Computed values

crystal & symmetry & system & functional & result \\
\hline
Lu$_{2}$PdAg & P4/mmm & - & HSE03 & minimum optical phonon frequency ω$_{min}$ at the Γ point (imaginary modes negative) 66.82 1/cm \\
Al$_{4}$P$_{3}$Sb & P3m1 & lattice parameters set to Ga$_{4}$P$_{3}$Sb values & MACE-MPA-0 (machine-learned potential) & minimum optical phonon frequency ω$_{min}$ at the Γ point (imaginary modes negative) 59.69 1/cm \\
In$_{3}$AlP$_{2}$As$_{2}$ & P3m1 & uniaxially strained by -1.5% along [1$\bar{1}$00] & DFT-r2SCAN & minimum optical phonon frequency ω$_{min}$ at the Γ point (imaginary modes negative) 38.45 1/cm \\
CaLaIr & P3m1 & lattice parameters set to SrLaIr values & DFT-HSE06 & minimum optical phonon frequency ω$_{min}$ at the Γ point (imaginary modes negative) 79.94 1/cm \\
Hf3Sn2SSe9 & P3m1 & - & r2SCAN+rVV10 & minimum optical phonon frequency ω$_{min}$ at the Γ point (imaginary modes negative) 11.47 1/cm \\
SrRhSi & P4/nmm & - & DFT-PBEsol & minimum optical phonon frequency ω$_{min}$ at the Γ point (imaginary modes negative) 96.26 1/cm \\
Rb5AuI4 & I4/mmm & +0.5% biaxial strain in the (001) plane & DFT-PBEsol & minimum optical phonon frequency ω$_{min}$ at the Γ point (imaginary modes negative) 13.03 1/cm; ε$_{∞}$ (isotropic average) 3.006; long-wavelength refractive index n$_{∞}$ averaged over polarisation directions 1.734; birefringence Δn (n$_{e}$ − n$_{o}$) -0.002 \\
CrNi$_{5}$ & Cmmm & - & PET-OMat-S (machine-learned potential) & minimum optical phonon frequency ω$_{min}$ at the Γ point (imaginary modes negative) 177.3 1/cm \\